Compound & Symmetry & Method & Result \\
\hline
Si-terminated La$_{2}$SiO$_{5}$(010)–Cu(001) interface & - & r²SCAN+rVV10 with HSE06 band edges & electron barrier 2.18 eV \\
KCaF$_{3}$ fluoroperovskite & Pm-3m & r²SCAN & bulk modulus 55 GPa \\